DFT results

ZnSiAsSb (R3m) was studied in PBEsol, where its cell volume V (hexagonal axes) equals 291.7 Å³ and its number of atoms in the cell equals 12.